DFT results

Q: What does r2SCAN+rVV10 give for amorphous Ta59Ga29Hf12 oxide (remark: a learned potential made the glass)?
A: The mass density (ρ) is 7.189 g/cc, the E is 99.467 GPa, the cation coordination number (mean) is 5.450, the average bond length is 1.968 Å and the formation energy is -2.851 eV atom⁻¹.

Q: What does r2SCAN+rVV10 give for NaTiVTe4 (P1)?
A: The calculated density is 5.26 g/cc.

Q: What does DFT (r2SCAN) give for Ca2LaVN4 (Pmn2_1)?
A: The calculated density is 4.08 g/cc.

Task: estimate the DFT (r2SCAN) result for Y7Ac8ScO24 (P-1).
Answer: calculated density 7.56 g/cc, E_compound − E_competing phases 7 meV per atom and cohesion energy 6.98 eV atom⁻¹

Task: estimate the a learned potential result for amorphous Si54Ta39Mg7 oxide.
Answer: mass density (ρ) 4.189 g/cc, atomic density (N) 64.904 atoms/nm³ and mean coordination number (CN) of cations 4.552

Task: estimate the r2SCAN+rVV10 result for Si0.87Mg0.13O0.877N0.662 glass (remark: a learned potential made the glass).
Answer: mass density (ρ) 2.72 g/cc

Task: estimate the r2SCAN+rVV10 result for (B2O3)0.59(Li2O)0.25(Y2O3)0.16 glass (remark: a learned potential made the glass).
Answer: mass density (ρ) 2.922 g/cc, E 71.761 GPa, cation coordination number (mean) 4.053, average bond length 1.811 Å and formation energy -2.792 eV atom⁻¹

Q: What does DFT (r2SCAN) give for TaWFeCoGeSi (Pmm2)?
A: The calculated density is 11.04 g/cc and the cohesion energy is 5.93 eV atom⁻¹.

Q: What does DFT (r2SCAN) give for Ca2NiZn7 (P-4m2)?
A: The calculated density is 5.55 g/cc.

When MnAl (τ (L1_0), P4/mmm) is measured, the density is 5.2 g/cm³.
Q: What does DFT (r2SCAN) give for tau-MnAl (P4/mmm)?
A: The calculated density is 4.90 g/cc, the E_compound − E_competing phases is -66 meV per atom, the cohesion energy is 3.73 eV atom⁻¹ and the D(EF) is 0.36 per eV per atom.

Q: What does r2SCAN+rVV10 give for ZnGaSi2P4 (P2_1/m)?
A: The calculated density is 3.35 g/cc, the E_compound − E_competing phases is 78 meV per atom, the cohesion energy is 3.86 eV atom⁻¹ and the D(EF) is 0.05 per eV per atom.

Q: What does DFT (r2SCAN) give for Sc10Al4O3 (I4/mmm)?
A: The calculated density is 3.31 g/cc, the E_compound − E_competing phases is 52 meV per atom, the cohesion energy is 5.10 eV atom⁻¹ and the D(EF) is 0.59 per eV per atom.